r²SCAN predicts that NaTl-type LiIn has a total spin moment of 0.00 μB/formula unit.

r²SCAN+rVV10 predicts that La$_{3}$Te$_{2}$S$_{2}$ (I2$_{1}$3, #199) has a total spin moment of 0.00 μB per formula unit.

r²SCAN predicts that the Mn-Fe-Pt-Ni compound Mn$_{2}$FePtNi$_{2}$ (P3m1, #156) (remark: another spin order may be lower) has a magnetic moment of 12.43 μB per formula unit.

TM gives the vanadium silver oxide V$_{2}$AgO$_{6}$ (P$\bar{1}$, #2) (remark: other calculations of this phase find no net moment) a total magnetic moment of 1.00 μB per formula unit.

r²SCAN+U+rVV10 gives the sodium silver manganese chloride Na$_{2}$Ag$_{2}$MnCl$_{6}$ (C2/m, #12) a total spin moment of 0.00 μB per formula unit.

HISS predicts that the Mo-Cu compound MoCu$_{5}$ (R32, #155) (remark: another spin order may be lower) has a total magnetic moment of 3.00 μB per formula unit.

r²SCAN predicts that ZrSe$_{2}$S (Pnma, #62) has a magnetic moment per formula unit of 0.00 μB.

r²SCAN predicts that the manganese cobalt nickel silicide MnCoNi$_{2}$Si$_{2}$ (P$\bar{3}$m1, #164) has a total magnetic moment of 0.00 μB per formula unit.

PBEsol predicts that the Pd-Ni compound PdNi$_{2}$ (Immm, #71) has a magnetic moment of 1.65 μB per formula unit.

r²SCAN gives the strontium antimonide SrSb (Pmmn, #59) a net moment per formula unit of 0.00 μB.

PBEsol gives the Fe-Cd-In compound FeCdIn$_{8}$ (C222, #21) (remark: another spin order may be lower) a magnetic moment of 1.66 μB per formula unit.

r²SCAN predicts that Cs2LiFeCl6 (Fm-3m) (remark: not the ground state) has a net moment per formula unit of 5.00 μB.